Computed values

Q: What does r2SCAN give for disilicon dinitride oxide in Imm2, no. 44?
A: The unit cell volume (10 atoms) is 119.6 Å³.

Q: What does PET-MAD-S 1.6 (machine-learned potential) give for Cu4SnAs4 in P-43m?
A: The unit-cell volume is 184.2 Å³ and the number of atoms in the cell is 9.

Q: What does r²SCAN+SOC give for Ga5N2P2As in R3m, no. 160?
A: The volume of the unit cell (hexagonal axes, 30 atoms) is 510.2 Å³.

Task: estimate the r2SCAN result for TiTa3Si2C6 in P3m1, no. 156.
Answer: cell volume V (Z = 1) 152.9 Å³

Q: What does GFN1-xTB (tight binding) give for Al5InAs2P4 in P1, no. 1?
A: The cell volume (Z = 1) is 266.3 Å³.

Task: estimate the rev-vdW-DF2 result for Ga5N4Sb in R3m.
Answer: unit-cell volume (hexagonal axes) 439.7 Å³ and number of formula units Z 3

Q: What does PET-OMat-S (machine-learned potential) give for WMoC2 in R-3m, no. 166?
A: The unit cell volume (hexagonal axes, 12 atoms) is 125.7 Å³.

Task: estimate the Stillinger-Weber (force field) result for Cd2TeSe in P3m1.
Answer: cell volume 122.9 Å³, number of formula units Z 1 and volume per atom 30.73 Å³

Q: What does PET-OMat-S (machine-learned potential) give for Pt9GaSn2 in P-3m1, no. 164?
A: The conventional cell volume is 195.2 Å³ and the number of formula units Z is 1.

Q: What does SevenNet-l3i5 (machine-learned potential) give for Au2GaSb2 in Cmc21, no. 36?
A: The volume of the conventional unit cell (20 atoms) is 507.4 Å³.

Task: estimate the PET-OMat-S (machine-learned potential) result for Zn2CuAl2Te6 in P1.
Answer: cell volume V 332.8 Å³, number of formula units Z 1 and volume per atom 30.26 Å³

Q: What does optB86b-vdW give for CsMgAs in P4/nmm?
A: The volume of the conventional unit cell (Z = 2) is 181.4 Å³.